| Crystal | Symmetry | Method | Minimum plasma energy over polarizations [eV] | Middle principal plasma frequency normalised by the highest | Fraction of incident solar radiation absorbed by a flat surface [%] | Visible light transmittance of a film 10 nm thick [%] | Plasmonic figure of merit −ε′/ε″ at 633 nm | R(633 nm) [%] |
|---|---|---|---|---|---|---|---|---|
| Y3Cu2O6 | No. 139 | DFT-r2SCAN | 0.01 | 1 | 68 | 94 | 0.00 | 7 |
| Rb12WO6 | No. 148 | DFT-r2SCAN | 1.85 | 1 | 58 | 94 | 0.08 | 22 |